{"formula": "KH4F5", "sg": "I41/a, tetragonal", "case": "free carriers (electrons)", "xc": "HSE06 + SOC", "thermoelectric power at 300 K and a carrier density of 1e+18 cm⁻³ [μV K⁻¹]": -434, "thermoelectric power at 300 K and a carrier density of 1e+19 cm⁻³ [μV K⁻¹]": -241, "thermoelectric power at 300 K and a carrier density of 1e+20 cm⁻³ [μV K⁻¹]": -85}
{"formula": "beryllia", "sg": "F-43m, cubic", "case": "holes in the valence band", "xc": "HSE06 + SOC", "thermoelectric power at 300 K and a carrier density of 1e+18 cm⁻³ [μV K⁻¹]": 688, "thermoelectric power at 300 K and a carrier density of 1e+19 cm⁻³ [μV K⁻¹]": 490, "thermoelectric power at 300 K and a carrier density of 1e+20 cm⁻³ [μV K⁻¹]": 296, "thermoelectric power at 300 K and a carrier density of 1e+21 cm⁻³ [μV K⁻¹]": 124}
{"formula": "AlZnAsSe", "sg": "R3m, rhombohedral", "case": "holes in the valence band", "xc": "HSE06 + SOC", "thermoelectric power at 300 K and a carrier density of 1e+18 cm⁻³ [μV K⁻¹]": 423, "thermoelectric power at 300 K and a carrier density of 1e+19 cm⁻³ [μV K⁻¹]": 241, "thermoelectric power at 300 K and a carrier density of 1e+20 cm⁻³ [μV K⁻¹]": 118, "thermoelectric power at 300 K and a carrier density of 1e+21 cm⁻³ [μV K⁻¹]": 44}
{"formula": "GeNb2O6", "sg": "C2/c, monoclinic", "case": "free carriers (electrons)", "xc": "r2SCAN + SOC", "thermoelectric power at 300 K and a carrier density of 1e+18 cm⁻³ [μV K⁻¹]": -671, "thermoelectric power at 300 K and a carrier density of 1e+19 cm⁻³ [μV K⁻¹]": -473, "thermoelectric power at 300 K and a carrier density of 1e+20 cm⁻³ [μV K⁻¹]": -278, "thermoelectric power at 300 K and a carrier density of 1e+21 cm⁻³ [μV K⁻¹]": -106}
{"formula": "InAuGeS3", "sg": "Cmcm, orthorhombic", "case": "holes in the valence band", "xc": "r2SCAN + SOC", "remark": "The undoped crystal's own electrons and holes change the coefficient by 10 μV/K or more up to 10¹⁸ per cm³ at 900 K, and the second set's often at heavier doping and lower temperature too. Those values hang on the gap, and on giving electrons and holes the same relaxation time. r2SCAN usually makes a gap too narrow. HSE06 gives these bands a gap of 1.23 eV", "thermoelectric power at 300 K and a carrier density of 1e+18 cm⁻³ [μV K⁻¹]": 482, "thermoelectric power at 300 K and a carrier density of 1e+19 cm⁻³ [μV K⁻¹]": 286, "thermoelectric power at 300 K and a carrier density of 1e+20 cm⁻³ [μV K⁻¹]": 107, "thermoelectric power at 300 K and a carrier density of 1e+21 cm⁻³ [μV K⁻¹]": 21}
{"formula": "PdB2O4", "sg": "I-42d, tetragonal", "case": "holes in the valence band", "xc": "HSE06 + SOC", "thermoelectric power at 300 K and a carrier density of 1e+18 cm⁻³ [μV K⁻¹]": 683, "thermoelectric power at 300 K and a carrier density of 1e+19 cm⁻³ [μV K⁻¹]": 485, "thermoelectric power at 300 K and a carrier density of 1e+20 cm⁻³ [μV K⁻¹]": 288, "thermoelectric power at 300 K and a carrier density of 1e+21 cm⁻³ [μV K⁻¹]": 102}
{"formula": "SnTi2", "sg": "P63/mmc, hexagonal", "case": "free carriers (electrons)", "xc": "r2SCAN + SOC", "remark": "The undoped crystal's own electrons and holes change the coefficient by 10 μV/K or more up to 10²¹ per cm³ at 300 K, up to 10²¹ at 600 K and up to 10²¹ at 900 K, and the second set's often at heavier doping and lower temperature too. Those values, of which some even have their sign reversed, hang on the overlap, and on giving electrons and holes the same relaxation time. HSE06 gives these bands no gap", "thermoelectric power at 300 K and a carrier density of 1e+18 cm⁻³ [μV K⁻¹]": 16, "thermoelectric power at 300 K and a carrier density of 1e+19 cm⁻³ [μV K⁻¹]": 15, "thermoelectric power at 300 K and a carrier density of 1e+20 cm⁻³ [μV K⁻¹]": 2, "thermoelectric power at 300 K and a carrier density of 1e+21 cm⁻³ [μV K⁻¹]": -55}
{"formula": "potassium pentafluoroantimonate(III)", "sg": "Cmcm, orthorhombic", "case": "free carriers (electrons)", "xc": "r2SCAN + SOC", "thermoelectric power at 300 K and a carrier density of 1e+18 cm⁻³ [μV K⁻¹]": -570, "thermoelectric power at 300 K and a carrier density of 1e+19 cm⁻³ [μV K⁻¹]": -372, "thermoelectric power at 300 K and a carrier density of 1e+20 cm⁻³ [μV K⁻¹]": -185, "thermoelectric power at 300 K and a carrier density of 1e+21 cm⁻³ [μV K⁻¹]": -67}
{"formula": "BaSrTiS4", "sg": "P21/m", "case": "electrons", "xc": "r2SCAN + SOC", "thermoelectric power at 300 K and a carrier density of 1e+18 cm⁻³ [μV K⁻¹]": -603, "thermoelectric power at 300 K and a carrier density of 1e+19 cm⁻³ [μV K⁻¹]": -405, "thermoelectric power at 300 K and a carrier density of 1e+20 cm⁻³ [μV K⁻¹]": -210, "thermoelectric power at 300 K and a carrier density of 1e+21 cm⁻³ [μV K⁻¹]": -43}
{"formula": "CrLiRbO4", "sg": "P31c, trigonal", "case": "holes in the valence band", "xc": "HSE06 + SOC", "thermoelectric power at 300 K and a carrier density of 1e+18 cm⁻³ [μV K⁻¹]": 746, "thermoelectric power at 300 K and a carrier density of 1e+19 cm⁻³ [μV K⁻¹]": 548, "thermoelectric power at 300 K and a carrier density of 1e+20 cm⁻³ [μV K⁻¹]": 352, "thermoelectric power at 300 K and a carrier density of 1e+21 cm⁻³ [μV K⁻¹]": 174}
{"formula": "Mo2WTe4Se2", "sg": "P3m1, trigonal", "case": "holes in the valence band", "xc": "HSE06 + SOC", "thermoelectric power at 300 K and a carrier density of 1e+18 cm⁻³ [μV K⁻¹]": 525, "thermoelectric power at 300 K and a carrier density of 1e+19 cm⁻³ [μV K⁻¹]": 327, "thermoelectric power at 300 K and a carrier density of 1e+20 cm⁻³ [μV K⁻¹]": 134, "thermoelectric power at 300 K and a carrier density of 1e+21 cm⁻³ [μV K⁻¹]": 39}
{"formula": "Sr2Sn3O8", "sg": "C2/m", "case": "electrons", "xc": "r2SCAN + SOC", "thermoelectric power at 300 K and a carrier density of 1e+18 cm⁻³ [μV K⁻¹]": -366, "thermoelectric power at 300 K and a carrier density of 1e+19 cm⁻³ [μV K⁻¹]": -179, "thermoelectric power at 300 K and a carrier density of 1e+20 cm⁻³ [μV K⁻¹]": -52}
{"formula": "V2Nb2BaO11", "sg": "R-3m, rhombohedral", "case": "holes in the valence band", "xc": "r2SCAN + SOC", "thermoelectric power at 300 K and a carrier density of 1e+18 cm⁻³ [μV K⁻¹]": 613, "thermoelectric power at 300 K and a carrier density of 1e+19 cm⁻³ [μV K⁻¹]": 415, "thermoelectric power at 300 K and a carrier density of 1e+20 cm⁻³ [μV K⁻¹]": 221, "thermoelectric power at 300 K and a carrier density of 1e+21 cm⁻³ [μV K⁻¹]": 108}
{"formula": "SnAl2S4", "sg": "Cccm, orthorhombic", "case": "free carriers (electrons)", "xc": "HSE06 + SOC", "thermoelectric power at 300 K and a carrier density of 1e+18 cm⁻³ [μV K⁻¹]": -489, "thermoelectric power at 300 K and a carrier density of 1e+19 cm⁻³ [μV K⁻¹]": -293, "thermoelectric power at 300 K and a carrier density of 1e+20 cm⁻³ [μV K⁻¹]": -116, "thermoelectric power at 300 K and a carrier density of 1e+21 cm⁻³ [μV K⁻¹]": -55}
{"formula": "Tl2BeF4", "sg": "Pnma", "case": "holes", "xc": "HSE06 + SOC", "remark": "The holes are so heavy that they may hop rather than move in bands, which the calculation assumes", "thermoelectric power at 300 K and a carrier density of 1e+18 cm⁻³ [μV K⁻¹]": 751, "thermoelectric power at 300 K and a carrier density of 1e+19 cm⁻³ [μV K⁻¹]": 553, "thermoelectric power at 300 K and a carrier density of 1e+20 cm⁻³ [μV K⁻¹]": 354, "thermoelectric power at 300 K and a carrier density of 1e+21 cm⁻³ [μV K⁻¹]": 158}
{"formula": "InSnF3", "sg": "Cm", "case": "electrons", "xc": "r2SCAN + SOC", "thermoelectric power at 300 K and a carrier density of 1e+18 cm⁻³ [μV K⁻¹]": -593, "thermoelectric power at 300 K and a carrier density of 1e+19 cm⁻³ [μV K⁻¹]": -396, "thermoelectric power at 300 K and a carrier density of 1e+20 cm⁻³ [μV K⁻¹]": -209, "thermoelectric power at 300 K and a carrier density of 1e+21 cm⁻³ [μV K⁻¹]": -72}
{"formula": "BaCu3InS4", "sg": "Ama2", "case": "electrons", "xc": "r2SCAN + SOC", "thermoelectric power at 300 K and a carrier density of 1e+18 cm⁻³ [μV K⁻¹]": -322, "thermoelectric power at 300 K and a carrier density of 1e+19 cm⁻³ [μV K⁻¹]": -143, "thermoelectric power at 300 K and a carrier density of 1e+20 cm⁻³ [μV K⁻¹]": -41}
{"formula": "MoLi4O5", "sg": "P-1, triclinic", "case": "holes in the valence band", "xc": "HSE06 + SOC", "thermoelectric power at 300 K and a carrier density of 1e+18 cm⁻³ [μV K⁻¹]": 750, "thermoelectric power at 300 K and a carrier density of 1e+19 cm⁻³ [μV K⁻¹]": 552, "thermoelectric power at 300 K and a carrier density of 1e+20 cm⁻³ [μV K⁻¹]": 355, "thermoelectric power at 300 K and a carrier density of 1e+21 cm⁻³ [μV K⁻¹]": 163}
{"formula": "InMgHo", "sg": "P-62m, hexagonal", "case": "holes in the valence band", "xc": "DFT-HSE06", "thermoelectric power at 300 K and a carrier density of 1e+18 cm⁻³ [μV K⁻¹]": -12, "thermoelectric power at 300 K and a carrier density of 1e+19 cm⁻³ [μV K⁻¹]": -12, "thermoelectric power at 300 K and a carrier density of 1e+20 cm⁻³ [μV K⁻¹]": -12, "thermoelectric power at 300 K and a carrier density of 1e+21 cm⁻³ [μV K⁻¹]": 13}
{"formula": "α-silicon nitride", "sg": "P31c, trigonal", "case": "free carriers (electrons)", "xc": "HSE06 + SOC", "thermoelectric power at 300 K and a carrier density of 1e+18 cm⁻³ [μV K⁻¹]": -520, "thermoelectric power at 300 K and a carrier density of 1e+19 cm⁻³ [μV K⁻¹]": -324, "thermoelectric power at 300 K and a carrier density of 1e+20 cm⁻³ [μV K⁻¹]": -145, "thermoelectric power at 300 K and a carrier density of 1e+21 cm⁻³ [μV K⁻¹]": -48}
{"formula": "stannum indium sulfide", "sg": "R3m, rhombohedral", "case": "free carriers (electrons)", "xc": "r2SCAN + SOC", "remark": "The undoped crystal's own electrons and holes change the coefficient by 10 μV/K or more up to 10¹⁸ per cm³ at 900 K, and the second set's often at heavier doping and lower temperature too. Those values hang on the gap, and on giving electrons and holes the same relaxation time. r2SCAN usually makes a gap too narrow. HSE06 gives these bands a gap of 1.26 eV", "thermoelectric power at 300 K and a carrier density of 1e+18 cm⁻³ [μV K⁻¹]": -262, "thermoelectric power at 300 K and a carrier density of 1e+19 cm⁻³ [μV K⁻¹]": -100, "thermoelectric power at 300 K and a carrier density of 1e+20 cm⁻³ [μV K⁻¹]": -28}
{"formula": "VCa3N3", "sg": "Cmcm, orthorhombic", "case": "holes in the valence band", "xc": "r2SCAN + SOC", "remark": "The undoped crystal's own electrons and holes change the coefficient by 10 μV/K or more up to 10¹⁹ per cm³ at 900 K, and the second set's often at heavier doping and lower temperature too. Those values hang on the gap, and on giving electrons and holes the same relaxation time. r2SCAN usually makes a gap too narrow. HSE06 gives these bands a gap of 1.89 eV", "thermoelectric power at 300 K and a carrier density of 1e+18 cm⁻³ [μV K⁻¹]": 747, "thermoelectric power at 300 K and a carrier density of 1e+19 cm⁻³ [μV K⁻¹]": 549, "thermoelectric power at 300 K and a carrier density of 1e+20 cm⁻³ [μV K⁻¹]": 350, "thermoelectric power at 300 K and a carrier density of 1e+21 cm⁻³ [μV K⁻¹]": 141}
{"formula": "ZnSc2Se4", "sg": "Fd-3m", "case": "holes", "xc": "r2SCAN + SOC", "remark": "The undoped crystal's own electrons and holes change the coefficient by 10 μV/K or more up to 10¹⁸ per cm³ at 600 K and up to 10¹⁹ at 900 K, and the second set's often at heavier doping and lower temperature too. Those values, of which some even have their sign reversed, hang on the gap, and on giving electrons and holes the same relaxation time. r2SCAN usually makes a gap too narrow. HSE06 gives these bands a gap of 0.85 eV", "thermoelectric power at 300 K and a carrier density of 1e+18 cm⁻³ [μV K⁻¹]": 472, "thermoelectric power at 300 K and a carrier density of 1e+19 cm⁻³ [μV K⁻¹]": 277, "thermoelectric power at 300 K and a carrier density of 1e+20 cm⁻³ [μV K⁻¹]": 110, "thermoelectric power at 300 K and a carrier density of 1e+21 cm⁻³ [μV K⁻¹]": 32}
{"formula": "InAsTe3", "sg": "P21/m", "case": "electrons", "xc": "r2SCAN + SOC", "remark": "The undoped crystal's own electrons and holes change the coefficient by 10 μV/K or more up to 10¹⁹ per cm³ at 300 K, up to 10²⁰ at 600 K and up to 10²⁰ at 900 K, and the second set's often at heavier doping and lower temperature too. Those values, of which some even have their sign reversed, hang on the overlap, and on giving electrons and holes the same relaxation time. r2SCAN can close a real gap. HSE06 gives these bands a gap of 0.09 eV", "thermoelectric power at 300 K and a carrier density of 1e+18 cm⁻³ [μV K⁻¹]": 11, "thermoelectric power at 300 K and a carrier density of 1e+19 cm⁻³ [μV K⁻¹]": -10, "thermoelectric power at 300 K and a carrier density of 1e+20 cm⁻³ [μV K⁻¹]": -57}